According to DFT-PBEsol, CsO3Br in R3m has a bulk modulus B of 18 GPa.
According to r2SCAN+rVV10, TiOF in P2_1/m has a bulk modulus B of 71 GPa.